Calculated properties

Q: What does MACE-MPA-0 (machine-learned potential) give for RuMnCe₂Si₂ in P4̄m2?
A: The unit cell volume is 117.8 Å³ and the number of formula units Z is 1.

Task: estimate the r²SCAN+rVV10 result for ThCs₄O₄ in C2/m.
Answer: cell volume V 448.9 Å³ and number of formula units Z 2